CPSb2Ti4 [P-3m1, #164]
functional: HSE06
cell volume: 128.4 Å³
number of atoms in the cell: 8
volume per atom: 16.05 Å³